Calculated properties

C28H32ClCuN8S4 (I-4) | r2SCAN+rVV10 | mean Bader basin volume (N) 15.9 Å³ | mean Bader basin volume (H) 5.5 Å³ | mean Bader basin volume (Cu) 12.8 Å³ | mean Bader basin volume (C) 11.1 Å³ | mean Bader basin volume (S) 31.1 Å³ | mean Bader basin volume (Cl) 33.4 Å³